First-principles data

[r2SCAN] rhombohedral Rh9WTi2 (R3m), isolated Mo solute atom: E_sol(Mo) = -1.20 eV, enthalpy of solution of Mo at saturation = -0.16 eV, volume change per Mo solute atom = 0.1 Å3